First-principles data

Task: estimate the r2SCAN meta-GGA result for Mg6SSe2Te3 in Pm.
Answer: lowest optical phonon at the zone centre (negative if imaginary) 41.31 cm⁻¹

Q: What does DFT (PBEsol) give for TiIrCuGa in F-43m?
A: The lowest optical phonon at the zone centre (negative if imaginary) is 104.4 cm⁻¹.